DFT results

| compound | symmetry | functional | strongest Raman line [cm-1] | strongest Raman line percent of area | strongest Raman line efficiency [×10⁻⁹ per cm per sr] | total Raman efficiency [×10⁻⁹ per cm per sr] | mean electronic permittivity |
|---|---|---|---|---|---|---|---|
| lanthanum phosphide (LaP2) | Cc | DFT (r2SCAN) | 377 | 7 | 2400 | 37000 | 13.54 |
| thallium scandium sulfide (TlScS2) | P63/mmc | DFT (r2SCAN) | 291 | 97 | 310 | 320 | 7.89 |
| Ba2Si3O8 | P21 | DFT (r2SCAN) | 1064 | 11 | 14 | 130 | 2.68 |
| KLaP4O12 | P21 | DFT (r2SCAN) | 1175 | 19 | 39 | 210 | 2.56 |
| zinc indium gallium oxide (Zn4InGaO7) | P63/mmc | DFT (r2SCAN) | 638 | 41 | 81 | 200 | 4.15 |
| barium zirconium sulfide (Ba4Zr3S10) | I4/mmm | r²SCAN+rVV10 and r²SCAN | 351 | 47 | 1100 | 2300 | 7.40 |
| orthorhombic BaGeO3 | - | DFT (r2SCAN) | 787 | 27 | 93 | 340 | 3.07 |
| C5H10ErNO8 | P21 | r²SCAN+rVV10 and r²SCAN | 3057 | 6 | 30 | 500 | 2.62 |
| MgBeS2 | Cm | DFT (r2SCAN) | 299 | 28 | 39 | 140 | 4.35 |
| Sr4BiNTe | I4mm | r²SCAN+rVV10 and r²SCAN | 317 | 36 | 1000 | 2900 | 7.22 |
| half-Heusler HfIrSb | - | DFT (r2SCAN) | 163 | 53 | 3000 | 5600 | 14.30 |
| Mg3Si4O10(O2) | Cc | r²SCAN+rVV10 and r²SCAN | 199 | 26 | 22 | 87 | 2.43 |